At the GGA-PBEsol level, the platinum mercury phosphide Pt₅HgP (P4/mmm) shows a unit-cell volume (Z = 1) of 109.4 Å³. According to rev-vdW-DF2, HfSi₃C₂Ge₂ (P3m1) has a unit-cell volume (8 atoms) of 123.7 Å³ and a volume per atom of 15.46 Å³. According to PET-OMat-S+D3(BJ) (machine-learned potential), tellurium-I has a unit-cell volume of 98.31 Å³ and a number of atoms in the cell of 3. According to MEAM (force field), Ni3Cu7 (C2/m) has a unit-cell volume (20 atoms) of 230.6 Å³. At the r2SCAN+rVV10 level, FeSeS (P21/c) shows a unit-cell volume (12 atoms) of 177.6 Å³. According to HSE, BaSrAuZn intermetallic (R3m) has a unit-cell volume (hexagonal axes, Z = 3) of 458.7 Å³. At the MACE-MPA-0+D3(BJ) (machine-learned potential) level, GeSnO₄ (Pmn2₁) shows a unit-cell volume of 131.4 Å³ and a number of formula units Z of 2. According to r²SCAN, magnesium scandium selenide (MgSc₂Se₄) (Cmcm) has a unit-cell volume of 634.2 Å³ and a number of formula units Z of 4. At the PET-OMat-S (machine-learned potential) level, the barium calcium zinc phosphide BaCaZnP₂ (Cmc2₁) shows a unit-cell volume (Z = 4) of 506.3 Å³. At the r²SCAN level, the tantalum vanadium carbide TaVC₂ (Pmmn) shows a unit-cell volume of 81.27 Å³, a number of atoms in the cell of 8 and a volume per atom of 10.16 Å³. According to SevenNet-0 (machine-learned potential), lead metastannate (PbSnO₃) (R3̄) has a unit-cell volume (hexagonal axes, 30 atoms) of 559.8 Å³. According to r²SCAN, Zn4InAs3 (R-3m) has a unit-cell volume (hexagonal axes) of 509.8 Å³, a number of formula units Z of 3 and a volume per atom of 21.24 Å³. According to GGA-PBEsol, PdNiSn (P4/nmm) has a unit-cell volume (6 atoms) of 93.66 Å³. At the GGA-PBEsol level, ordered Hf₁.₅Zr₁.₅AlN (Amm2) shows a unit-cell volume (20 atoms) of 334.2 Å³. At the r²SCAN level, In₄NAs₃ (Amm2) shows a unit-cell volume (Z = 2) of 397.2 Å³ and a volume per atom of 24.82 Å³. At the AM05 level, In₃PAsSb (Imm2) shows a unit-cell volume (12 atoms) of 353.7 Å³. According to BEEF-vdW, Hf₂VPt intermetallic (P4/mmm) has a unit-cell volume of 71.93 Å³ and a number of atoms in the cell of 4. According to rVV10, the nickel indium antimonide Ni₉InSb₂ (P3̄m1) has a unit-cell volume (Z = 1) of 159.5 Å³. At the r²SCAN level, Ag2Au4Zn5 (C2/m) shows a unit-cell volume (Z = 2) of 366.5 Å³. At the rVV10 level, ScAlSb₂S₆ (R3m) shows a unit-cell volume (hexagonal axes) of 681.3 Å³ and a number of formula units Z of 3. At the r²SCAN level, the magnesium scandium sulfide MgSc₂S₃ (P3̄m1) shows a unit-cell volume (Z = 1) of 106.4 Å³. At the GGA-PBE level, ordered Sn₀.₇₅Si₀.₂₅ (P3m1) shows a unit-cell volume (4 atoms) of 127.9 Å³. According to r²SCAN, CsTc(PO4)2 (R-3) has a unit-cell volume (hexagonal axes, Z = 3) of 564.8 Å³. At the revPBE+D3(BJ) level, Cs2O (R-3m) (remark: doubtful: it relaxed to a cell whose proportions differ from the given one's by over 8%) shows a unit-cell volume (hexagonal axes, Z = 3) of 317.8 Å³. According to r²SCAN, the manganese boride Mn₅B₆ (Cmmm) has a unit-cell volume (Z = 2) of 180.8 Å³. According to HSE, the niobium tungsten platinum silicide NbW₂Pt₂Si₆ (Cm) has a unit-cell volume (Z = 2) of 316.9 Å³. At the r²SCAN level, KNa₃SiCN₄ (Cm) shows a unit-cell volume (Z = 2) of 316.6 Å³. At the r²SCAN level, the silver scandium fluoride Ag₅ScF₈ (C2/m) shows a unit-cell volume of 433.0 Å³ and a number of atoms in the cell of 28. At the r²SCAN level, LiPt3Si6 (Immm) shows a unit-cell volume (Z = 2) of 301.6 Å³. According to HSE, the barium silver platinum silicide BaAg₂PtSi (I4mm) has a unit-cell volume of 224.0 Å³ and a number of formula units Z of 2. At the r2SCAN+U level, iron(II) titanate (FeTiO₃) (Cc) shows a unit-cell volume of 210.8 Å³, a number of formula units Z of 4 and a volume per atom of 10.54 Å³. According to r²SCAN, the cesium magnesium hydride Cs₂MgH₄ (I4/mmm) has a unit-cell volume (Z = 2) of 273.6 Å³.